First-principles data

MgPSe2Br in C2/m, monoclinic
functional: PBEsol
cell volume V (Z = 4): 470.6 Å³

ordered Ba0.5Sr0.5TiO3 in P4/mmm, tetragonal
functional: PBE
cell volume V (10 atoms): 126.3 Å³

serrabrancaite (MnPO4·H2O)
functional: r2SCAN+U
cell volume V: 356.8 Å³
number of formula units Z: 4

YCuSi in Cmcm, orthorhombic
functional: PET-OMat-S (machine-learned potential)
cell volume V: 222.3 Å³
number of formula units Z: 4

Cd3ZnSe2Te2 in R3m, rhombohedral
functional: LDA
cell volume V (hexagonal axes): 678.5 Å³
number of formula units Z: 3

FeB (iron monoboride) in Cmcm, orthorhombic
functional: PBE
cell volume V: 64.01 Å³
number of atoms in the cell: 8

Mn4FeH in I4/mmm, tetragonal
functional: r2SCAN
cell volume V: 139.2 Å³
number of formula units Z: 2

PtPd2Ga in P4/mmm, tetragonal
functional: rMS-RPBEl
cell volume V (4 atoms): 58.52 Å³
volume per atom: 14.63 Å³

V2Mo2O11 in R-3m, rhombohedral
functional: PBE+D3(BJ)
cell volume V (hexagonal axes, Z = 3): 634.1 Å³
volume per atom: 14.09 Å³

BaSn2TeSe2 in P-3m1
functional: r2SCAN+rVV10
cell volume V (Z = 1): 190.3 Å³
volume per atom: 31.72 Å³

BaIrNiAs2 in I-4m2
functional: PBEsol
cell volume V (10 atoms): 201.0 Å³

VCrAs2 in Pmc21
functional: HSE06
cell volume V (8 atoms): 113.2 Å³

Y3Ni4Zn2 in Amm2, orthorhombic
functional: r2SCAN
cell volume V (Z = 2): 307.6 Å³

Al2SiTe in Pna21, orthorhombic
functional: r2SCAN+rVV10
cell volume V (16 atoms): 419.7 Å³

V7Cr in I4/mmm, tetragonal
functional: PBEsol
cell volume V (16 atoms): 202.9 Å³

Sc3HgN in Pm-3m
functional: r2SCAN
cell volume V: 86.60 Å³
number of atoms in the cell: 5

CdZnS2 in R3m, rhombohedral
functional: PBE
cell volume V (hexagonal axes): 275.2 Å³
number of formula units Z: 3

Zr2GeTe in P63/mmc, hexagonal
functional: r2SCAN
cell volume V (8 atoms): 181.5 Å³
volume per atom: 22.69 Å³

ordered Ga0.5Al0.5As0.5Sb0.5 in R3m, rhombohedral
functional: PBE+D3(BJ)
cell volume V (hexagonal axes, 12 atoms): 308.9 Å³

NaHgPO4 in Cmcm, orthorhombic
functional: r2SCAN
cell volume V: 362.3 Å³
number of atoms in the cell: 28

ordered Cs0.5K0.5AgO in Immm, orthorhombic
functional: MACE-MPA-0 (machine-learned potential)
cell volume V: 625.9 Å³
number of atoms in the cell: 24
volume per atom: 26.08 Å³

Sc5Ag4In in P4/mmm, tetragonal
functional: PBEsol
cell volume V (Z = 1): 198.5 Å³

CdV2O6 (cadmium metavanadate) in Pm, monoclinic
functional: r2SCAN+rVV10
cell volume V: 122.4 Å³
number of atoms in the cell: 9

RbS2 in I4/mmm, tetragonal
functional: PBE+D3
cell volume V: 194.5 Å³
number of formula units Z: 2

Ga2AlInAs3Sb in Cm, monoclinic
functional: PBEsol
cell volume V: 408.5 Å³
number of formula units Z: 2

RbSnAs in R3m, rhombohedral
functional: PET-MAD-S 1.6 (machine-learned potential)
cell volume V (hexagonal axes, Z = 3): 302.2 Å³
volume per atom: 33.58 Å³

CrMn5 in Cmmm, orthorhombic
functional: r2SCAN
cell volume V (12 atoms): 176.8 Å³

pyrochlore ytterbium titanate
functional: vdW-DF2
cell volume V (Z = 8): 1085 Å³
volume per atom: 12.33 Å³

In4AlSb5 in R3m, rhombohedral
functional: LAK
cell volume V (hexagonal axes): 1084 Å³
number of formula units Z: 3
volume per atom: 36.14 Å³

BeCdHgSe3 in P3m1, trigonal
functional: MACE-MPA-0 (machine-learned potential)
cell volume V (Z = 1): 155.0 Å³

body-centered cubic titanium
functional: LDA
cell volume V (2 atoms): 31.70 Å³

Ta6Sn2As in P-62m, hexagonal
functional: r2SCAN
cell volume V: 164.8 Å³
number of atoms in the cell: 9